Crystal & Symmetry & System & Theory & Remark & Result \\
\hline
Ga2Zn2YLa & P-3m1 & - & r²SCAN & metallic, and in good metals electrons carry most of the heat & Pugh ratio (K/G) 1.36; speed of longitudinal sound waves 4.78 km/s; shear wave velocity 2.91 km/s; average sound velocity 3.22 km/s; Debye temperature T_D 343 K; minimal lattice thermal conductivity (k_min) 0.76 W/mK \\
Pt3RuLa2Ge4 & P-4m2 & - & r²SCAN & - & plasma frequency 3.77 eV; RMS Fermi velocity 5.43 ×10⁵ m/s; bulk resistivity × electron mean free path 19.2 ×10⁻¹⁶ Ω m²; ħω_p,min 1.44 eV; maximum Drude plasma frequency 4.50 eV; ρ × λ (best axis) 13.4 ×10⁻¹⁶ Ω m² \\
cubic AlAs(110) on tetragonal InGaAs2(100) [zincblende (110)], coincidence cell 3 & - & - & r²SCAN+rVV10 & - & W_sep 0.99 J m-2; shortest interfacial contact distance 2.45 Å; interface dipole Δ -0.06 eV \\
L21 ZnNi2Ge & - & - & r²SCAN & - & formation energy per atom -0.2 eV atom⁻¹ \\
NiCdF6 & R-3 & - & LDA & - & theoretical width of the largest electronic gap close to E_F 1.196 eV; theoretical energy gap between occupied and unoccupied states 1.196 eV \\
scheelite-type MoSrO4 & - & - & revPBE & the highest polar mode's & TO phonon frequency at Γ 778 cm-1 \\
SnFe2P & Pmmn & - & r²SCAN & - & average atomic basin volume of iron from Bader analysis 11.5 Å³; average atomic basin volume of tin from Bader analysis 21.1 Å³; average atomic basin volume of phosphorus from Bader analysis 15.6 Å³ \\
MgTaN2 & P4/mmm & - & r²SCAN & - & 5d-projected electron count per Ta site in the occupied bands 3.1; Ta 5d-band center vs. E_F (occupied states) -5.08 eV; 2p-projected electron count per N site in the occupied bands 4.5; N 2p-band center vs. E_F (occupied states) -5.16 eV \\
Sr3BaSbBr5 & Imm2 & -2.4% biaxial strain parallel to (010) & r²SCAN & - & frequency of the lowest Γ-point optical mode (negative values denote imaginary frequencies) 38.55 cm-1; average high-frequency dielectric constant 3.946; orientationally averaged refractive index in the long-wavelength limit 1.986 \\
C19H17NS & P-1 & - & r²SCAN+rVV10 & - & mean net atomic charge of C from Bader analysis 0.02 e; mean net atomic charge of H from Bader analysis 0.05 e; mean net atomic charge of N from Bader analysis -1.29 e; mean net atomic charge of S from Bader analysis 0.00 e \\
Ga2Y5Te & I4/mcm & - & r²SCAN & - & formation energy per atom -0.8 eV atom⁻¹ \\
CsSrUBr6 & P-31c & - & r²SCAN+U & - & zz component of the Cs electric-field-gradient tensor in its principal axis system -0.64 ×10²¹ V/m²; asymmetry parameter of the electric field gradient at Cs 0.00; magnitude of C_Q(Cs) 0.053 MHz; highest pure quadrupole resonance frequency of cesium 0.011 MHz; zz component of the Sr electric-field-gradient tensor in its principal axis system 0.71 ×10²¹ V/m²; asymmetry parameter of the electric field gradient at Sr 0.00 \\